DFT results

Crystal	Space group	Theory	Calculated smallest direct gap including spin–orbit coupling (SOC) [eV]
LiTl(IO3)4	#2	r2SCAN+rVV10	2.80
Na2PtI6	#148	r2SCAN+rVV10	1.32
Cs5ReO6	#12	r2SCAN meta-GGA	2.71
ZnSiTeO6	P-31c	r2SCAN meta-GGA	3.54
SrBi2O4	#12	r2SCAN+rVV10	3.01
K3SiTe3	#12	r2SCAN+rVV10	2.34